Simulation summary

formula	space group	method	index of refraction	refractive index anisotropy (Δn)	lab value
magnesium orthotitanate	Cmmm, #65	r2SCAN, of the electrons alone, at long wavelengths	1.933	0.380	Mg2TiO4 (cubic, Fd-3m): refractive index = 1.959 (at 589 nm)
CeHfO4 (cerium hafnium oxide)	P2_1, #4	r2SCAN, of the electrons alone, at long wavelengths	2.445	0.044	-
La2W3O12	Pbcn	r2SCAN, of the electrons alone, at long wavelengths	1.612	0.019	-
AlMg2LiNa4F12	P2_1, #4	r2SCAN, of the electrons alone, at long wavelengths	1.378	0.000	-